Simulation summary

* Ge2Li2O5 (P4/nmm, tetragonal): DFT (r2SCAN) total spin moment 0.00 μB/formula unit
* Cu3MnS2Se2 (Cmm2, orthorhombic): BEEF-vdW (remark: other calculations of this phase find no net moment) total spin moment per formula unit 2.0 μB
* O3PbSn (P6322, hexagonal): DFT (r2SCAN) net moment per formula unit 0.00 μB
* Al2O5Zn2 (P-4m2, tetragonal): DFT (r2SCAN) total magnetic moment per formula unit 0.00 Bohr magnetons
* Cs2PbSi (I-4c2): DFT (r2SCAN) total magnetic moment 0.00 μB per formula unit
* Ca2Cl6Mn (R-3, rhombohedral): r²SCAN+rVV10 (remark: another spin order may be lower) total spin moment per formula unit 5.00 μB
* VSi6C6HS2 (P3m1, trigonal): DFT (r2SCAN) total magnetic moment per formula unit 0.00 μB
* GdH2Cl (R-3m): r²SCAN+rVV10 magnetic moment per formula unit 0.00 μB
* C3NbTi2 (P-3m1, trigonal): DFT (r2SCAN) net magnetic moment 0.00 μB per formula unit
* FeSnF6 (R-3): LDA+U (remark: other calculations of this phase find no net moment) net magnetic moment 4.06 μB/formula unit
* FePt5 (Cmmm, orthorhombic): DFT (r2SCAN) net moment per formula unit 5.24 μB
* L12 NiPt3 (Pm-3m): DFT (LDA) (remark: doubtful; other calculations of this phase find no net moment) magnetic moment 0.84 μB/formula unit